| compound | symmetry | method | result |
|---|---|---|---|
| CdZnSe2 | R3m | PET-OMAD-S (machine-learned potential) | unit cell volume (hexagonal axes) 302.3 Å³; number of formula units Z 3; volume per atom 25.19 Å³ |
| TiMnCo4 | F-43m | MACE-MPA-0 (machine-learned potential) | unit cell volume 295.1 Å³; number of atoms in the cell 24 |